crystal, space group, system, theory, remark, result, experimental value
amorphous Si72Y28 oxide, -, -, a learned potential, -, density ρ 3.019 g/cc; number density of atoms 69.452 atoms/nm³; average cation coordination number 4.641, -
Y2ZrGeSe6, R3, no spin, r2SCAN+rVV10, -, density ρ 5.09 g/cc; energy of cohesion 5.02 eV/atom, -
Rb3LiMn2ScF11, Fmmm, -, r2SCAN+U, -, density ρ 4.06 g/cc; ΔE vs. competing phases 46 meV/atom, -
Ge15In13Se72 glass, -, -, r2SCAN+rVV10, a learned potential made the glass, density ρ 4.608 g/cc; elastic modulus 18.106 GPa; mean coordination number (MCN) 2.763; average distance between bonded atoms 2.491 Å; ΔEf -0.247 eV/atom, -
Ti2InPb, P4/mmm, -, r2SCAN, -, density ρ 8.55 g/cc; ΔE vs. competing phases 88 meV/atom; energy of cohesion 3.74 eV/atom; density of states at the Fermi level 0.46 per eV per atom, -
C15H13Cl4N3Zn, Imm2, -, r2SCAN+rVV10, -, density ρ 1.69 g/cc, -
Na3Os2Sb5, P-1, -, r2SCAN, -, density ρ 6.05 g/cc; ΔE vs. competing phases 154 meV/atom; energy of cohesion 3.36 eV/atom; density of states at the Fermi level 0.25 per eV per atom, -
Na2SO4, Fd-3m, -, r2SCAN, -, density ρ 3.01 g/cc; ΔE vs. competing phases 100 meV/atom; energy of cohesion 4.22 eV/atom, "Na2SO4 (Fddd): density 2.69 g/cm³ (288 to 298 K), cohesive energy 2877.2 kJ/mol (298 K)"
AgMnVO4, Pnma, -, r2SCAN+U, -, density ρ 5.26 g/cc; ΔE vs. competing phases 11 meV/atom, -
LuInOSe2, P4/nmm, -, r2SCAN, -, density ρ 7.458 g/cc; mean distance to the closest neighbouring atom 2.456 Å; unit cell dimension a 3.903 Å; lattice parameter c 13.55 Å; mean bond length between the Lu site and its 4 nearest neighbours 2.222 Å, -
FeCo7, Fm-3m, -, r2SCAN, -, density ρ 8.90 g/cc; energy of cohesion 4.71 eV/atom; density of states at the Fermi level 0.59 per eV per atom, -
W3O5, P-1, -, r2SCAN, -, density ρ 10.82 g/cc; ΔE vs. competing phases 103 meV/atom; energy of cohesion 6.63 eV/atom, -